According to r²SCAN, HgS2Te4Zn5 (P3m1, #156) has a cell volume V (Z = 1) of 318.2 Å³.
According to r²SCAN+D3(BJ), BiF5 (P63/mmc, #194) (remark: doubtful) has a cell volume V (Z = 2) of 203.1 Å³.
At the r²SCAN level, AuIrSe3Sn (Cmcm, #63) shows a cell volume V (Z = 4) of 557.5 Å³.
According to r²SCAN+rVV10, Cd3Cl8Ga2 (C2/m, #12) has a cell volume V (Z = 2) of 709.5 Å³.